{"formula": "Mn3PdB4", "sg": "Pm", "xc": "r²SCAN", "density [g/cm³]": 7.17, "energy above competing phases [meV/atom]": 130, "cohesive energy [eV/atom]": 5.10, "states at Fermi level [per eV per atom]": 0.41}
{"formula": "Sc3AsO6", "sg": "P-3", "xc": "r²SCAN+D4", "density [g/cm³]": 3.94, "energy above competing phases [meV/atom]": 44}